First-principles data

compound & symmetry & method & colour CIELAB (L*) & colour CIELAB (a*) & colour CIELAB (b*) & colour CIELAB (C*) \\
\hline
Ag4Mg2La & I4/mmm & r²SCAN & 85 & -3 & 8 & 9 \\
InTh & Pbcm & r²SCAN & 83 & -1 & 3 & 3 \\
Pd3HfSc2Ge3 & Amm2 & r²SCAN & 73 & 3 & 2 & 3 \\
NbTaSc2C4 & P2/m & r²SCAN & 73 & -1 & 5 & 5 \\
Os2NbTa3 & Cmmm & r²SCAN & 81 & 0.00 & 3 & 3 \\
RhTiHf & P4/nmm & r²SCAN & 82 & -3 & 13 & 13 \\
InLaGe & Cmcm & r²SCAN & 81 & -3 & 0.00 & 3 \\
Zr4C2BiSb & P-6m2 & r²SCAN & 76 & -1 & 6 & 7 \\
rock-salt YSb & Fm-3m & r²SCAN+rVV10 & 69 & 0.00 & 1 & 1 \\
ZnCuNi2 & I4/mmm & r²SCAN & 81 & 0.00 & 5 & 5 \\
Nb3Mo2Ru & Cmmm & r²SCAN & 83 & 1 & 4 & 4 \\
ZnZrGe & I4/mmm & r²SCAN & 74 & 1 & -1 & 1 \\
RuTaZr2 & Imm2 & r²SCAN & 82 & -2 & 4 & 4 \\
Ni8Si2As & C2/m & r²SCAN & 78 & 0.00 & 7 & 7 \\
Cu5Pd5Y2 & Pmmm & r²SCAN & 83 & 0.00 & 2 & 2 \\
WTi3B4 & Pm & r²SCAN & 76 & -1 & 2 & 2 \\
Ga4Rh4Ba3 & I-43m & r²SCAN & 71 & 13 & -5 & 14 \\
Pd2Co2O7 & Fd-3m & r²SCAN+U & 58 & 1 & -16 & 16 \\
MgScY & Cmcm & r²SCAN & 81 & -2 & 2 & 3 \\
CuHf2 & C2/m & r²SCAN & 80 & 1 & 7 & 7 \\
RhSi4P4 & P1 & r²SCAN & 63 & -3 & -13 & 13 \\
GdFe4P12 & Im-3 & r²SCAN & 74 & -1 & 1 & 2 \\
BiZr5As2 & I4/mcm & r²SCAN & 74 & 3 & 5 & 6 \\
Al3Fe2 & I4/mmm & r²SCAN & 72 & -2 & 4 & 4 \\